Computed values

Within DFT-PBEsol, K₂HgSnSSe₃ in Cm is found to have a unit-cell volume of 484.2 Å³ and a number of formula units Z of 2.
Within PET-OMat-S (machine-learned potential), Hf2GaC in P63/mmc is found to have a unit-cell volume of 131.9 Å³ and a number of formula units Z of 2.
Within DFT (r2SCAN), monoclinic MgGe<sub>2</sub>O<sub>5</sub> in C2/c, #15 is found to have a unit-cell volume (32 atoms) of 359.8 Å³.
Within r²SCAN+D4, Pt2Si in I4/mmm is found to have a unit-cell volume of 91.92 Å³, a number of formula units Z of 2 and a volume per atom of 15.32 Å³.
Within RPBE, rock-salt zirconium mononitride in Fm-3m, #225 is found to have a unit-cell volume (8 atoms) of 99.08 Å³.
hexagonal CsVCl3 in P63/mmc was studied in MACE-MPA-0 (machine-learned potential) (remark: not the ground state), where its unit-cell volume equals 280.7 Å³, its number of atoms in the cell equals 10 and its volume per atom equals 28.07 Å³.
Within LAK, inverse perovskite Ba<sub>3</sub>PbO is found to have a unit-cell volume (5 atoms) of 173.6 Å³.
monoclinic Na<sub>3</sub>BP<sub>2</sub>O<sub>8</sub> in C2/c, #15 was studied in DFT (r2SCAN), where its unit-cell volume (112 atoms) equals 1309 Å³.
Within DFT (LDA), monoclinic MgSnGe<sub>2</sub>O<sub>4</sub> in Cm, #8 is found to have a unit-cell volume (Z = 2) of 209.6 Å³ and a volume per atom of 13.10 Å³.
Within DFT-PBEsol, trigonal Ru<sub>2</sub>CuAl<sub>6</sub> in P-3m1, #164 is found to have a unit-cell volume (9 atoms) of 146.2 Å³ and a volume per atom of 16.24 Å³.
triclinic Mn<sub>3</sub>Al<sub>2</sub>Si<sub>3</sub> in P-1, #2 was studied in DFT (r2SCAN), where its unit-cell volume (Z = 2) equals 203.5 Å³.
Within DFT (r2SCAN), hexagonal Mg<sub>2</sub>PbP<sub>2</sub> in P6<sub>3</sub>/mmc, #194 is found to have a unit-cell volume (10 atoms) of 229.0 Å³.
HgPb3S2Te2 in Cm was studied in DFT-PBEsol, where its unit-cell volume equals 518.9 Å³, its number of atoms in the cell equals 16 and its volume per atom equals 32.43 Å³.
cubic Rb<sub>2</sub>NaCrCl<sub>6</sub> in Fm-3m, #225 was studied in r²SCAN+U, where its unit-cell volume (40 atoms) equals 1046 Å³.
rhombohedral Si<sub>5</sub>C<sub>2</sub>Ge<sub>2</sub>Sn in R3m, #160 was studied in PET-MAD-S 1.6 (machine-learned potential), where its unit-cell volume (hexagonal axes, 30 atoms) equals 519.8 Å³ and its volume per atom equals 17.33 Å³.
monoclinic C<sub>10</sub>H<sub>10</sub>N<sub>2</sub>O<sub>4</sub> in P2<sub>1</sub>/c, #14 was studied in r²SCAN+rVV10, where its unit-cell volume equals 509.6 Å³ and its number of atoms in the cell equals 52.
Within DFT-PBEsol, cubic SrCaAuSb in F-43m, #216 is found to have a unit-cell volume (Z = 4) of 436.6 Å³.
Y6Lu2O in Fm-3m was studied in DFT (r2SCAN), where its unit-cell volume equals 1013 Å³, its number of formula units Z equals 4 and its volume per atom equals 28.15 Å³.
Within r²SCAN+SOC, Ca2HfSe4 in I4/mmm is found to have a unit-cell volume (14 atoms) of 391.1 Å³.
monoclinic CuMn<sub>3</sub>Ag<sub>2</sub> in Pm, #6 was studied in DFT-PBEsol, where its unit-cell volume equals 85.02 Å³ and its number of atoms in the cell equals 6.
Within PET-OMat-S (machine-learned potential), cubic NbMoRuIr in F-43m, #216 is found to have a unit-cell volume (16 atoms) of 249.8 Å³.
Sr3Ca3GeS8 in R-3m was studied in r²SCAN+rVV10, where its unit-cell volume (hexagonal axes, 45 atoms) equals 1151 Å³ and its volume per atom equals 25.58 Å³.
tetragonal Li<sub>3</sub>MnGaO<sub>4</sub> in P-42c, #112 was studied in DFT (r2SCAN), where its unit-cell volume equals 190.8 Å³, its number of formula units Z equals 2 and its volume per atom equals 10.60 Å³.
Ta2CS in R-3m was studied in DFT-PBE, where its unit-cell volume (hexagonal axes) equals 165.5 Å³ and its number of atoms in the cell equals 12.
tetragonal Rb<sub>5</sub>AuO<sub>2</sub>Te in P4/mmm, #123 was studied in PBEsol+D3(BJ), where its unit-cell volume (9 atoms) equals 282.7 Å³.
Within DFT-PBEsol, monoclinic SrGaTaO<sub>5</sub> in C2/c, #15 is found to have a unit-cell volume of 436.2 Å³ and a number of atoms in the cell of 32.
Within AM05, α-strontium orthophosphate is found to have a unit-cell volume (hexagonal axes) of 499.2 Å³ and a number of atoms in the cell of 39.
Within DFT (r2SCAN), rhombohedral Zn<sub>2</sub>SeTe in R3m, #160 is found to have a unit-cell volume (hexagonal axes) of 307.3 Å³, a number of formula units Z of 3 and a volume per atom of 25.61 Å³.
Si in Cmmm was studied in DFT (LDA), where its unit-cell volume equals 29.05 Å³, its number of atoms in the cell equals 2 and its volume per atom equals 14.53 Å³.
Al2S3 in R-3c was studied in DFT-PBEsol, where its unit-cell volume (hexagonal axes) equals 514.2 Å³ and its number of atoms in the cell equals 30.
CoBr2 in P-3m1 was studied in r²SCANh, where its unit-cell volume equals 77.76 Å³ and its number of formula units Z equals 1.
Within r²SCAN+D4, titanite-type CaSi<sub>2</sub>O<sub>5</sub> in C2/c, #15 is found to have a unit-cell volume of 319.0 Å³, a number of formula units Z of 4 and a volume per atom of 9.970 Å³.